Calculated properties

1. RbFrO2 (C2/c, #15): r2SCAN+rVV10 Rb 4p orbital occupancy per atom 6.0, VBM-referenced center of mass of the occupied Rb 4p partial DOS -11.33 eV, O 2p orbital occupancy per atom 4.7, VBM-referenced center of mass of the occupied O 2p partial DOS -2.59 eV
2. SrP3 (C2/m, #12), hole carriers: HSE06 + SOC maximum power factor divided by relaxation time at 300 K 6.6 ×10¹⁰ W/(m K² s), maximum power factor divided by relaxation time at 600 K 18 ×10¹⁰ W/(m K² s), maximum power factor divided by relaxation time at 900 K 28 ×10¹⁰ W/(m K² s)
3. Sr2CrVO6 (Fm-3m): r2SCAN+U single-axis rms displacement u_rms (Sr, 298 K) 0.077 Å, single-axis rms displacement u_rms (Cr, 298 K) 0.052 Å, single-axis rms displacement u_rms (V, 298 K) 0.058 Å, single-axis rms displacement u_rms (O, 298 K) 0.080 Å
4. PtLaAl (P4/nmm, #129): DFT (PBEsol) bulk modulus B_0 83 GPa